Simulation summary

With DFT (r2SCAN), we obtain for Fe2Al3 (space group I4/mmm) a bulk modulus of 124 GPa.
With TM, we obtain for WMn2Pt (space group P4/mmm) a magnetic moment of 1.0 μB/atom.
Calculations on YCuAl5 (space group P4/mmm) with vdW-DF-cx yield a calculated bandgap of 0.0 eV.
Calculations on CaCuSeF (space group P4/nmm) with r2SCAN+rVV10 yield a maximum M_2 (longitudinal acoustic mode) of 3.74 10⁻¹⁵ s³/kg, a Brillouin figure (n⁷p²/ρv)_max of 115.8 10⁻⁹ m² s/kg, a dn_avg/dP of 1.39 10⁻³ per GPa and a maximum stress-optic coefficient of 13.3 per TPa.
Calculations on SrMnGaP (space group P4/nmm) with r2SCAN+rVV10 yield a magnetic moment of 0.0 μB/atom.
Calculations on Mn2TiS6 (space group C2/m) with r2SCAN+rVV10 shifted to the HSE06 gap yield a zero-frequency electronic refractive index of 3.68, an electronic part of the relative permittivity (ε_el) of 13.5, a refractive index at 589 nm of 3.98, an optical birefringence (λ → ∞) of 1.110, a Δn(589 nm) of 0.952 and a direct optical absorption onset E_onset at 1 μm⁻¹ of 0.95 eV.
Calculations on W4Se3Te5 (space group Cm) with PET-OMAD-S (machine-learned potential) (remark: doubtful: it includes the strain energy of another functional's geometry) yield a formation energy from the elements of -0.2 eV/atom.
Calculations on Mn_Mg in diopside (calcium magnesium metasilicate) (optimal growth conditions for forming the defect) with r2SCAN with HSE06 band edges yield an energy of defect formation with the Fermi level at the gap centre of -0.03 eV.